First-principles data

formula  symmetry  system  experimental value  theory  result
CrB-type MnB  -  +1.6% (010) biaxial strain  unstrained MnB (Pnma): Sommerfeld coefficient 5.48 mJ/(mol K²)  PBEsol+DMFT  γ 22.26 mJ/(mol K²)
CaN2  I4/mmm, No. 139  -  -  GGA-PBEsol  minimum optical phonon frequency ω_min at the Γ point (imaginary modes negative) 275.6 cm-1; mean coefficient of linear thermal expansion at T = 300 K 18.84 ppm/°C; in-plane (⊥ c) coefficient of linear thermal expansion at 300 K 23.87 ppm/°C; linear expansion coefficient α_∥c at 300 K 8.788 ppm/°C; Grüneisen parameter at 300 K 1.841; heat capacity C_p at 300 K 61.74 J/(mol K)
LaAu3Si2  C2/m, No. 12  -  -  r²SCAN  E_hull 39 meV per atom; cohesive energy (E_coh) 4.48 eV atom⁻¹; total density of states (TDOS) at E_F 0.32 per eV per atom; Sommerfeld parameter γ from the bare DOS at E_F 4.62 mJ/(mol K²); ρ 11.02 g/cm3; heat of formation with spin-orbit effects included -0.577 eV atom⁻¹
AgAm5S8  I-4, No. 82  -  -  r²SCAN  E_hull 28 meV per atom; cohesive energy (E_coh) 4.49 eV atom⁻¹; total density of states (TDOS) at E_F 0.96 per eV per atom; Sommerfeld parameter γ from the bare DOS at E_F 31.8 mJ/(mol K²); ρ 8.70 g/cm3; heat of formation with spin-orbit effects included -1.826 eV atom⁻¹
TeSe3O  P1  -  -  r2SCAN+rVV10  phonon entropy S_ph(50 K) 34.5 J/(mol K); phonon entropy S_ph(100 K) 78.5 J/(mol K); phonon entropy S_ph(200 K) 143.5 J/(mol K); phonon entropy S_ph(298 K) 187.0 J/(mol K); phonon entropy S_ph(600 K) 270.0 J/(mol K); phonon entropy S_ph(1000 K) 332.5 J/(mol K)
Sr3Rh2O7  Ccce  -  -  r²SCAN  E_hull 10 meV per atom; cohesive energy (E_coh) 5.07 eV atom⁻¹; total density of states (TDOS) at E_F 0.37 per eV per atom; Sommerfeld parameter γ from the bare DOS at E_F 10.6 mJ/(mol K²); ρ 6.15 g/cm3
TiV4W2  P1  -  -  r²SCAN  E_hull 35 meV per atom; cohesive energy (E_coh) 5.63 eV atom⁻¹; total density of states (TDOS) at E_F 1.04 per eV per atom; Sommerfeld parameter γ from the bare DOS at E_F 17.22 mJ/(mol K²); ρ 10.13 g/cm3; heat of formation with spin-orbit effects included -0.013 eV atom⁻¹
Fe2PdPt  Cmmm  -  -  r²SCAN  E_hull 0.0 meV per atom; cohesive energy (E_coh) 5.02 eV atom⁻¹; total density of states (TDOS) at E_F 0.59 per eV per atom; Sommerfeld parameter γ from the bare DOS at E_F 5.56 mJ/(mol K²); ρ 12.43 g/cm3; heat of formation with spin-orbit effects included -0.235 eV atom⁻¹
La2MgSn2  P4/mbm, No. 127  -  -  r²SCAN  E_hull 0.0 meV per atom; cohesive energy (E_coh) 4.02 eV atom⁻¹; total density of states (TDOS) at E_F 0.43 per eV per atom; Sommerfeld parameter γ from the bare DOS at E_F 5.05 mJ/(mol K²); ρ 5.90 g/cm3; heat of formation with spin-orbit effects included -0.801 eV atom⁻¹
AuAl2  -  -  -  r²SCAN  relative volume of formation 9.94 %; formation enthalpy -139.92 kJ/mol; formation energy relative to competing phases -61.83 kJ/mol; E-modulus 121.100 GPa; B_0 118.5 GPa; modulus of rigidity 45.5 GPa
CrSb3S8  R-3m, No. 166  -  -  r2SCAN+rVV10  E_hull 46 meV per atom; cohesive energy (E_coh) 3.45 eV atom⁻¹; total density of states (TDOS) at E_F 0.25 per eV per atom; Sommerfeld parameter γ from the bare DOS at E_F 7.1 mJ/(mol K²); ρ 4.20 g/cm3; heat of formation with spin-orbit effects included -0.376 eV atom⁻¹
TiW3  Fm-3m, No. 225  (110) facet, film thickness 4.4 Å  -  PBEsol+DMFT  γ 10.168 mJ/(mol K²)